DFT results

Within r2SCAN + SOC, holes in KBePO4 in Pna21 is found to have a Seebeck coefficient at 300 K (doping 1e+18 per cm³) of 671 μV/K, a Seebeck coefficient at 300 K (doping 1e+19 per cm³) of 473 μV/K, a Seebeck coefficient at 300 K (doping 1e+20 per cm³) of 278 μV/K and a Seebeck coefficient at 300 K (doping 1e+21 per cm³) of 108 μV/K.

Within r2SCAN meta-GGA, cubic AuAgCu4 in F-43m is found to have a formation energy of 0.03 eV/atom.

Within QSGW, orthorhombic ScOCl in Pmmn is found to have a calculated smallest direct gap of 8.294 eV.

Co2Se3 in R-3c was studied in r2SCAN meta-GGA, where its absorption of a small sphere in water (400 to 700 nm) equals 11 μm²/μm³ and its absorption of a small sphere in water (700 to 1350 nm) equals 4.0 μm²/μm³.

Within r2SCAN meta-GGA, MoNi4 on Ga2AsP(001) is found to have an interface energy of 0.58 J/m².

orthorhombic In4SiGeS2Te4 in Amm2 was studied in DFT (PBEsol), where its lattice constant a equals 5.910 Å, its lattice constant b equals 5.904 Å, its lattice constant c equals 17.62 Å, its density equals 6.128 g/cm³, its mean distance to the nearest neighbour equals 2.753 Å and its shortest distance from Si to its first shell of neighbours equals 2.313 Å.

Within r2SCAN+U, monoclinic V4CoNiO12 in C2 (remark: without scattering by spins) is found to have a lattice thermal conductivity along a at 300 K by the Boltzmann equation in r2SCAN+U of 3.92 W/(m K), a lattice thermal conductivity along b at 300 K by the Boltzmann equation in r2SCAN+U of 2.41 W/(m K), a lattice thermal conductivity along c at 300 K by the Boltzmann equation in r2SCAN+U of 2.28 W/(m K), a lattice thermal conductivity in its best direction at 300 K by the Boltzmann equation in r2SCAN+U of 3.92 W/(m K) and a mean lattice thermal conductivity with one isotope of each element at 300 K by the Boltzmann equation in r2SCAN+U of 2.80 W/(m K).

orthorhombic In5PAs4 in Imm2 was studied in DFT (PBEsol), where its elastic Debye temperature equals 247.1 K.

Mg2RhAl3 in R-3m was studied in r2SCAN meta-GGA, where its formation energy equals -0.46 eV/atom.

Within r2SCAN+rVV10, monoclinic AgSbS2 in P2_1/m is found to have an electron mass within layers of 0.47 m_e, an electron density of states mass of 0.70 m_e, an effective density of conduction states at 300 K of 1.5e+19 per cm³, a distance to the next conduction band of 0.10 eV, a hole mass of 0.75 m_e and a hole mass within layers of 0.79 m_e.

Within HSE06+D3, monoclinic C6Cl2N2S4 in P2_1/c (+2.4% (001) biaxial strain) is found to have a calculated band gap of 1.56 eV.

orthorhombic SnAuY2 in Amm2 was studied in r2SCAN meta-GGA, where its volume equals 26.0 Å³/atom.

hexagonal UPr3O6Cl3 in P6_3/m (300 K) was studied in r2SCAN meta-GGA, where its lattice thermal conductivity within one 100 nm grain (a) equals 0.95 W/(m K), its lattice thermal conductivity within one 100 nm grain (b) equals 0.95 W/(m K) and its lattice thermal conductivity within one 100 nm grain (c) equals 2.3 W/(m K).

Within r2SCAN meta-GGA, the vacancy-H pair (V_As–H_i) in AlAs is found to have a metastable transition level above valence band (+2/+1) of 0.78 eV and a metastable transition level above valence band (+1/0) of 0.55 eV.

Within r2SCAN meta-GGA, trigonal AlGaTeS in P3m1 (remark: signs depend on the cell's orientation) is found to have a second-harmonic coefficient (d22) of 22.2 pm/V, a second-harmonic coefficient (d31) of -12.7 pm/V and a second-harmonic coefficient (d33) of 6.56 pm/V.

CeYZn2As2O2 in P4mm was studied in r2SCAN meta-GGA, where its nearest neighbours (Y–O) equals 2.26 Å, its nearest neighbours (Ce–O) equals 2.34 Å and its nearest neighbours (Zn–As) equals 2.54 Å.

one-dimensional long-period superstructure Cu3Pd in P4/mmm was studied in r2SCAN meta-GGA, where its unscreened plasma energy of free electrons equals 5.84 eV, its least unscreened plasma energy over polarisations equals 5.63 eV, its plasmonic quality −ε1/ε2 at 633 nm equals 0.66, its sunlight absorbed by an opaque piece equals 30 %, its daylight through a 10 nm film equals 29 % and its width of hyperbolic range equals 0.00 eV.

orthorhombic ScAgSe2 in P2_12_12_1 was studied in r2SCAN meta-GGA, where its bulk over shear modulus equals 2.59, its longitudinal sound speed equals 4.11 km/s, its transverse sound speed equals 2.07 km/s, its mean sound speed equals 2.32 km/s, its Debye temperature equals 246 K and its minimum lattice thermal conductivity equals 0.58 W/(m K).

Within DFT (PBEsol), ZrCuAg in P4/nmm is found to have a lowest optical phonon at the zone centre (negative if imaginary) of 82.64 cm⁻¹, a resistivity from phonons at 300 K (in the basal plane) of 24.14 μΩ cm, a resistivity from phonons at 300 K (along c) of 26.62 μΩ cm, an electron-phonon coupling constant λ of 0.374 and an electrons' mean free path at 300 K of 6.773 nm.

rhombohedral Ru3FeLa2 in R-3m was studied in r2SCAN meta-GGA, where its field gradient Vzz (Ru) equals -8.48 ×10²¹ V/m², its field gradient's asymmetry (Ru) equals 0.22, its quadrupole coupling size (Ru) equals 94.3 MHz and its highest NQR line (Ru) equals 28.0 MHz.

a trigonal Ru2SrO6(0001) slab in P-31m (outermost layer half a layer of Sr, subsurface 3 O) was studied in r2SCAN meta-GGA, where its outer atoms move out from slab middle (Sr) equals -0.49 Å.

monoclinic PbSe3 in P2_1/m was studied in r2SCAN+rVV10, where its bulk over shear modulus equals 1.75, its longitudinal sound speed equals 2.37 km/s, its transverse sound speed equals 1.35 km/s, its mean sound speed equals 1.50 km/s, its Debye temperature equals 144 K and its minimum lattice thermal conductivity equals 0.30 W/(m K).

Within r2SCAN meta-GGA, monoclinic IrNi2 in C2/m is found to have a states at the Fermi level per eV per atom of its element (Ni 3d) of 1.08 and a states at the Fermi level per eV per atom of its element (Ir 5d) of 0.95.

Within r2SCAN+rVV10, rhombohedral YCl2 in R3m is found to have a formation energy of -2.41 eV/atom.

Within r2SCAN meta-GGA, tetragonal GaNaGeO4 in I-4 is found to have a lattice constant a of 5.099 Å and a lattice constant c of 7.661 Å.

molybdenum diselenide monolayer in contact with niobium nitride (100) was studied in r2SCAN+rVV10, where its spacing equals 2.89 Å, its work function of the contact equals 3.13 eV and its change of vacuum level on adding the sheet equals 1.03 eV.

Within r2SCAN + SOC, p-type conduction in cubic ScF3 in Pm-3m is found to have a Seebeck coefficient at 300 K (doping 1e+18 per cm³) of 823 μV/K, a Seebeck coefficient at 300 K (doping 1e+19 per cm³) of 625 μV/K, a Seebeck coefficient at 300 K (doping 1e+20 per cm³) of 427 μV/K and a Seebeck coefficient at 300 K (doping 1e+21 per cm³) of 232 μV/K.

A substitutional K impurity at the Ba site (K_Ba) in cubic YBaB12 in Fm-3m (1/4 substitution) was studied in HSE06 hybrid DFT, where its density of states within about 0.4 eV of the Fermi level equals 0.057 states/eV per atom.

Within HSE06 hybrid DFT, orthorhombic SnCu2Te3 in Imm2 (under 1.5 GPa) (remark: doubtful) is found to have a calculated smallest direct gap of 0.356 eV.

Within r2SCAN meta-GGA, monoclinic PdIr2RuLa8 in P2/m is found to have a volume of 33.6 Å³/atom.

trigonal Zn2SeS in P3m1 was studied in r2SCAN meta-GGA, where its hole mass (in the ab plane) equals 0.70 m_e and its hole mass (along c) equals 2.0 m_e.

amorphous Sn74In19Si7 oxide was studied in r2SCAN+rVV10 (remark: a learned potential made the glass; this method failed its lab check; its conductivities tend to be low), where its Allen-Feldman thermal conductivity at 300 K equals 0.754 W/(m K) and its thermal diffusivity at 300 K equals 0.313 mm²/s.